Calculated properties

When BAl3N3Sb (P3m1) is calculated with HSE06, the theoretical bandgap energy is 0.00 eV. When tetragonal NbSi₆W₂ (No. 139) is calculated with r2SCAN, the a is 3.227 Å, the c is 23.82 Å, the mass density is 8.420 g/cc, the mean NN distance is 2.619 Å and the smallest interatomic separation is 2.603 Å. We ran DD-r²SCANH on rhombohedral CsCuRb₄Sb₂ (No. 166) and found that its theoretical bandgap energy is 1.77 eV. When monoclinic Au₄Cu₂La₃ (No. 12) is calculated with r2SCAN, the volume per atom is 23.2 Å^3/atom.